First-principles data

| Compound | Space group | Method | Result |
|---|---|---|---|
| B2 TaRu | No. 221 | AM05 | unit-cell volume 30.92 Å³; number of formula units Z 1; volume per atom 15.46 Å³ |
| titanium aluminium carbide 312 | No. 194 | r²SCAN | conventional cell volume 152.0 Å³; number of formula units Z 2 |
| cubic perovskite yttrium monoaluminate | No. 221 | LDA | volume of the unit cell (5 atoms) 47.94 Å³; volume per atom 9.588 Å³ |
| CsCl-type ScAg | - | HSE06 | unit-cell volume (2 atoms) 40.38 Å³; volume per atom 20.19 Å³ |
| LiCoTi2F11 | No. 12 | PBE+U | unit cell volume 374.1 Å³; number of formula units Z 2 |
| AsSeO | No. 139 | r²SCAN | volume of the conventional unit cell (12 atoms) 198.8 Å³; volume per atom 16.56 Å³ |
| HfNi6Sb | P4/mmm | SevenNet-l3i5 (machine-learned potential) | unit cell volume (8 atoms) 102.9 Å³ |
| RhSCl | No. 156 | r²SCAN | conventional cell volume 61.26 Å³; number of formula units Z 1 |
| zirconium(IV) sulfide | No. 14 | PET-MAD-S 1.6+D3(BJ) (machine-learned potential) | unit cell volume 246.1 Å³; number of atoms in the cell 12 |
| Ca2Ir4GaSi3 | No. 115 | r²SCAN | unit-cell volume (10 atoms) 169.7 Å³ |
| ScMgPt2 | Cmmm | r²SCAN | volume of the unit cell (Z = 2) 132.8 Å³ |
| Ge3N4 | Cmmm | r²SCAN | unit cell volume (Z = 2) 144.5 Å³; volume per atom 10.32 Å³ |
| Fe4SnSe3S2 | No. 1 | r2SCAN+rVV10 | unit-cell volume 1333 Å³; number of formula units Z 6; volume per atom 22.21 Å³ |
| CaMnTiN3 | No. 15 | r²SCAN | cell volume (Z = 4) 277.4 Å³ |
| Sr3Cu2Sc2O5S2 | No. 139 | vdW-DF-cx | cell volume V (Z = 2) 421.4 Å³ |
| Mg2Pt6B | No. 225 | BEEF-vdW | volume of the conventional unit cell 548.8 Å³; number of formula units Z 4; volume per atom 15.25 Å³ |
| BaTe2 | I4/mcm | r2SCAN+rVV10 | conventional cell volume (12 atoms) 463.2 Å³ |
| antifluorite dilithium telluride | - | PBEsol | volume of the unit cell 267.9 Å³; number of formula units Z 4 |
| SrAg2Al3 | No. 191 | LAK | cell volume V (6 atoms) 125.5 Å³ |
| lead bismuth oxyiodide | No. 129 | HSE06 | unit cell volume (10 atoms) 250.1 Å³; volume per atom 25.01 Å³ |
| TiO2 | Imma | r2SCAN+U | cell volume (12 atoms) 202.0 Å³ |
| barium tin oxide | No. 11 | rigid-ion Morse (force field) | unit cell volume 214.5 Å³; number of atoms in the cell 10 |
| Y2TiAg6 | P6/mmm | PBEsol | unit cell volume 172.1 Å³; number of atoms in the cell 9 |
| Pb3SeO6 | No. 148 | WC | volume of the conventional unit cell (hexagonal axes, 30 atoms) 443.0 Å³ |
| MgZn2O3 | No. 160 | r²SCAN | volume of the conventional unit cell (hexagonal axes) 212.6 Å³; number of atoms in the cell 18; volume per atom 11.81 Å³ |
| BiScS3 | No. 161 | HSE06 | unit-cell volume (hexagonal axes) 718.8 Å³; number of atoms in the cell 30 |
| Ca4V3RuO12 | No. 139 | PBE+U | unit cell volume (40 atoms) 460.4 Å³ |
| praseodymium orthogallate | No. 221 | r²SCAN | volume of the unit cell (5 atoms) 57.07 Å³ |
| ZrPbGeSiO8 | No. 82 | PBEsol | volume of the conventional unit cell 253.3 Å³; number of atoms in the cell 24 |
| Rb4PbP2 | No. 166 | PBEsol+D3 | unit cell volume (hexagonal axes, Z = 3) 849.8 Å³; volume per atom 40.46 Å³ |
| ZrIrCu | No. 63 | optB88-vdW | conventional cell volume 199.4 Å³; number of formula units Z 4; volume per atom 16.62 Å³ |
| InSbS3 | No. 8 | rVV10 | unit cell volume (10 atoms) 244.0 Å³ |